SevenNet-0+D3(BJ) (machine-learned potential) gives 1T-PtS₂ a conventional cell volume of 52.29 Å³ and a number of formula units Z of 1.

PET-OMat-S (machine-learned potential) predicts that FePtGeSi (P2₁, No. 4) has a conventional cell volume (8 atoms) of 111.7 Å³ and a volume per atom of 13.96 Å³.

GFN1-xTB (tight binding) predicts that brookite TiO2 (Pbca) has a unit cell volume of 230.7 Å³, a number of formula units Z of 8 and a volume per atom of 9.612 Å³.

r²SCANh gives Sr₇MgTa₁₆O₄₈ (Cm, No. 8) a unit cell volume of 1876 Å³ and a number of formula units Z of 2.

OFR2 predicts that NiZn₂In (P6₃/mmc, No. 194) has a conventional cell volume of 122.1 Å³ and a number of atoms in the cell of 8.

r²SCAN predicts that Mn2RuAl2Ge (P4/mmm) has a unit cell volume of 82.50 Å³, a number of formula units Z of 1 and a volume per atom of 13.75 Å³.

GGA-PBEsol predicts that Cu₅P₂ (Ibam, No. 72) has a conventional cell volume (Z = 4) of 339.0 Å³.

LDA gives AlB2-type HfB₂ a unit cell volume (Z = 1) of 28.67 Å³ and a volume per atom of 9.557 Å³.

rVV10 predicts that GaBr (Cmcm, No. 63) has a unit cell volume of 241.0 Å³ and a number of atoms in the cell of 8.

SG4 gives TlHBr₂ (I4/mcm, No. 140) a unit-cell volume of 433.6 Å³ and a number of atoms in the cell of 16.

r²SCAN gives SrMgSn2 (P4/mmm) a unit-cell volume of 110.3 Å³ and a number of atoms in the cell of 4.

rev-vdW-DF2 predicts that HgS (Pnma, No. 62) has a conventional cell volume of 198.3 Å³ and a number of atoms in the cell of 8.